At the PBEsol+DMFT level, NiPtGe in F-43m shows a largest persistent d-electron local moment in the paramagnet of 0.083 Bohr magnetons, a largest instantaneous d-electron local moment of 0.977 Bohr magnetons and a quasiparticle mass enhancement 1/Z of 1.250.
According to PBEsol+DMFT, tetragonal TaMoSi2As2 in P4mm, #99 has a largest persistent d-electron local moment in the paramagnet of 0.128 Bohr magnetons, a largest instantaneous d-electron local moment of 1.729 Bohr magnetons and a quasiparticle mass enhancement 1/Z of 1.064.
At the PBEsol+DMFT level, cubic Cu6SnO8 in Fm-3m, #225 (at a pressure of 6 GPa) shows a largest persistent d-electron local moment in the paramagnet of 0.802 Bohr magnetons and a largest instantaneous d-electron local moment of 0.923 Bohr magnetons.
At the PBEsol+DMFT level, the neutral oxygen self-interstitial (O_i) in monoclinic VTaO4 in P2/c, #13 (24-atom host supercell) shows a largest persistent d-electron local moment in the paramagnet of 1.947 Bohr magnetons and a largest instantaneous d-electron local moment of 2.186 Bohr magnetons.